Simulation summary

Formula; Space group; Case; Method; Remark; Result
Sc2CaSe4; P2/m, no. 10; -; r²SCAN+SOC; The undoped crystal's own electrons and holes change the coefficient by 10 μV/K or more up to 10¹⁸ per cm³ at 900 K, and the second set's often at heavier doping and lower temperature too. Those values hang on the gap, and on giving electrons and holes the same relaxation time. r2SCAN usually makes a gap too narrow. HSE06 gives these bands a gap of 1.42 eV; "intrinsic Seebeck coefficient at 600 K with DOS scattering 231 μV K⁻¹; intrinsic Seebeck coefficient at 900 K with DOS scattering 99 μV K⁻¹"
HfZrO4; Pc; Zr vacancy, an ordered alloy; r2SCAN meta-GGA; v_Zr can rearrange into a lower defect; "metastable ε(-2/-3) − Ev 1.13 eV; metastable ε(-3/-4) − Ev 1.04 eV"
pectolite (NaCa2Si3O9H); -; holes in the valence band; r²SCAN+SOC; The holes are so heavy that they may hop rather than move in bands, which the calculation assumes; "S (600 K, doping 1e+18 cm⁻³) 834 μV K⁻¹; S (600 K, doping 1e+19 cm⁻³) 636 μV K⁻¹; S (600 K, doping 1e+20 cm⁻³) 438 μV K⁻¹; S (600 K, doping 1e+21 cm⁻³) 239 μV K⁻¹"
Ba3Bi2Te2S4; R-3m; (0001) surface, ending in Te over Bi; r²SCAN+rVV10; -; "cleavage energy 18.2 meV/Å^2; isotropic surface stress f (tensile positive) 0.2 N/m"
Sr4Nb3O14P; P1, no. 1; -; r2SCAN meta-GGA; -; "average net Bader charge per Sr atom 1.67 e; average net Bader charge per Nb atom 2.82 e; average net Bader charge per P atom 3.86 e; average net Bader charge per O atom -1.36 e"
PuAg2Rb2S4; C2/m, no. 12; -; r²SCAN+rVV10; -; separation of the two highest valence bands in the VBM spin channel 0.00 eV
Mn4LaGe6; Cm, no. 8; -; r2SCAN meta-GGA; -; "ρλ along the worst axis 68.9 ×10⁻¹⁶ Ω m²; transport spin polarisation -62 %"
C8H8ClN3O5Ru; P-1; -; HSE06 hybrid DFT; -; "computed minimum vertical gap between the valence and conduction bands 3.46 eV; computed electronic band gap Eg with SOC included 3.36 eV"
Fm-3m SrS(100) on P63mc CdSe(10-10); -; -; r²SCAN+rVV10 with HSE06 band edges; -; "barrier height for holes going from SrS to CdSe -0.78 eV; barrier height for electrons going from CdSe to SrS 1.18 eV"
Cu2MgGeTe4; I-42m, no. 121; at 6 GPa; PET-OMat-S (machine-learned potential); -; min. optical phonon freq. at Γ (imag. as negative) 18.81 1/cm
Lu2VMnC3; Cm; (201) surface; GGA-PBEsol; -; surface energy per unit area 2.17 J/m2
HfSeH2; Pmn2_1, no. 31; +2% uniaxial strain along [100]; GGA-PBEsol; -; volume per atom 11.7 A^3/atom
ordered Mg0.2Zn0.8S; R3m, no. 160; -; r2SCAN meta-GGA; -; min. optical phonon freq. at Γ (imag. as negative) 45.06 1/cm
V2ErNa3O8; P2_1/c, no. 14; -; r2SCAN meta-GGA; 4f levels left out; computed minimum vertical gap between the valence and conduction bands 4.08 eV
Al6Ir4NbTa; I4/mmm, no. 139; -; HISS; -; computed electronic band gap 0.00 eV
amorphous silicon boron aluminum oxide (B/(Si+B+Al) = 0.3, Al/(Si+B+Al) = 0.17); -; -; r²SCAN with HSE06's shift; a learned potential made the glass; "computed E_Tauc 7.323 eV; n at 633 nm 1.477"
Au4S4IBr3; P1, no. 1; -; HSE06+D3(BJ); -; "transverse elastic wave velocity in the polycrystal 1.514 km/s; ΘD (elastic) 171.9 K"
Na4YTi3Se8; R-3m; double counting: fixed, bands: pbesol, kelvin: 600; PBEsol+DMFT at 600 K with a fixed double counting, paramagnetic; -; "Eg (DMFT, paramagnetic) 0.0 eV; effective mass enhancement from dynamical mean-field theory 2.21; Sommerfeld parameter γ per f.u. in dynamical mean-field theory (DMFT) 86.9 mJ/(mol K²); largest dynamically screened local magnetic moment along a single axis in the paramagnetic phase (DMFT) 0.84 μ_B; largest instantaneous local magnetic moment along one axis from DMFT 1.57 μ_B"
Hg3As4O12I2; C2/c; -; r²SCAN+rVV10; -; total magnetic moment per atom 0.00 Bohr magnetons per atom
Ge5Te6; C2/m, no. 12; -; r²SCAN+rVV10; -; "width of the photon-energy range with hyperbolic dispersion 0.00 eV; interband ε2 averaged over 800–2500 nm 37"
In2Mg2CaSr; P-3m1, no. 164; -; r2SCAN meta-GGA; -; "plasma energy 3.40 eV; RMS Fermi velocity 5.51 ×10⁵ m/s; ρ0λ product 25.0 ×10⁻¹⁶ Ω m²; minimum plasma energy ħω_p 3.29 eV; largest intraband plasma frequency 3.46 eV; ρ × λ (best axis) 25.0 ×10⁻¹⁶ Ω m²"
Be9Ta2Ti; R-3m, no. 166; -; r2SCAN meta-GGA; -; "average net Bader charge per Ti atom 1.26 e; average net Bader charge per Ta atom 0.03 e; average net Bader charge per Be atom -0.15 e"
HoCuS2; Pnma; -; r2SCAN meta-GGA; -; heat of formation -1.61 eV/atom
ScY3Ca4Te8; R-3m, no. 166; -; r²SCAN+rVV10; -; "magnitude of the Sc spin magnetic moment with spin-orbit coupling 0.26 μ_B; total spin magnetic moment with spin-orbit coupling 0.49 μB per formula unit"